Computed values

With PBEsol on HSE06 bands + SOC, we obtain for electron carriers in InSiTe₃ (No. 162) an a-axis conductivity mass at 300 K of 0.41 m0 and a m*_cond (∥ c, 300 K) of 0.32 m0.